Computed values

r²SCAN+U gives monoclinic FeGeO5V (C2/c) a magnetic moment per formula unit of 3.00 μB.

r²SCAN+rVV10 predicts that tetragonal cadmium telluride (CdTe) (P4/nmm) has a total magnetic moment of 0.00 μB per formula unit.

DFT (LDA) predicts that trigonal Re2S2SeTe (P3m1) has a magnetic moment of 0.16 μB/formula unit.

DFT (r2SCAN) gives cubic Laves phase PuNi2 (Fd-3m) a magnetic moment of 0.00 μB/formula unit.

r²SCAN+U predicts that MnGaF5 (Immm) has a total spin moment of 0.00 μB/formula unit.

r²SCAN+rVV10 gives tetragonal bismuth nitride (BiN) (P4/nmm) a magnetic moment per formula unit of 0.00 μB.

DFT (r2SCAN) gives CuAuO2 (I4122) a total spin moment of 0.1 μB per formula unit.

r²SCAN+rVV10 gives Ti2VSiP5 (Pmmn) a magnetic moment of 0.00 μB/formula unit.

DFT (r2SCAN) gives tetragonal AgAsCuO4 (I-4) a net moment of 0.00 μB/formula unit.

WC predicts that cubic tantalum iron cobalt silicide (TaFeCoSi) (F-43m) has a net magnetic moment of 1.99 μB/formula unit.

DFT (r2SCAN) predicts that tetragonal MoFe8 intermetallic (I4/mmm) (remark: doubtful; another spin order may be lower) has a total spin moment of 18.46 μB/formula unit.

r²SCAN+U predicts that tetragonal lead copper platinum oxide (PbCu2PtO4) (I4mm) has a total magnetic moment of 0.00 μB/formula unit.